[PBEsol] NiP2 (nickel diphosphide) (Pnnm, orthorhombic): unit cell volume = 80.62 Å³, number of formula units Z = 2, volume per atom = 13.44 Å³